First-principles data

According to DFT (LDA), rock-salt CoO (remark: not the ground state) has a total magnetic moment of 2.89 μB per formula unit.